DFT results

hexagonal Zn<sub>2</sub>SrN<sub>2</sub> (space group P6<sub>3</sub>/mmc) was studied in HSE06, where its conventional cell volume (10 atoms) equals 134.1 Å³.

Within vdW-DF-cx, monoclinic InCdSr (space group C2/m) is found to have a volume of the conventional unit cell (12 atoms) of 341.7 Å³.

tetragonal Ta<sub>2</sub>ZrN (space group P4/nmm) was studied in vdW-DF2, where its unit cell volume (8 atoms) equals 131.0 Å³.

Within r2SCAN, trigonal Ga<sub>2</sub>Pd<sub>3</sub>Zr<sub>3</sub>Sb (space group P3m1) is found to have a cell volume (9 atoms) of 182.0 Å³.

tetragonal LuNaO<sub>2</sub> (space group I4<sub>1</sub>/amd) was studied in PBE, where its volume of the conventional unit cell equals 206.4 Å³ and its number of atoms in the cell equals 16.

monoclinic Zr<sub>4</sub>N<sub>5</sub>H (space group Cm) was studied in PBEsol, where its unit-cell volume (20 atoms) equals 233.0 Å³.

orthorhombic VMgLiO<sub>4</sub> (space group Imma) was studied in r²SCAN+U, where its unit cell volume equals 279.4 Å³ and its number of atoms in the cell equals 28.

monoclinic BiTeSe<sub>3</sub> (space group P2<sub>1</sub>/m) was studied in r²SCAN+rVV10, where its cell volume V equals 311.2 Å³ and its number of formula units Z equals 2.

rhombohedral CaSb<sub>2</sub>TiS<sub>6</sub> (space group R3) was studied in PBEsol, where its cell volume V (hexagonal axes) equals 687.1 Å³ and its number of atoms in the cell equals 30.

rhombohedral Co<sub>3</sub>Na<sub>2</sub>Cl<sub>8</sub> (space group R-3m) was studied in r²SCAN+U, where its cell volume (hexagonal axes, 39 atoms) equals 879.5 Å³.

WSn2 (space group P6422) was studied in PBE, where its unit cell volume equals 179.4 Å³, its number of atoms in the cell equals 9 and its volume per atom equals 19.93 Å³.

Within r2SCAN, Cs2CaCdBr6 (space group Fm-3m) is found to have a unit cell volume (Z = 4) of 1426 Å³.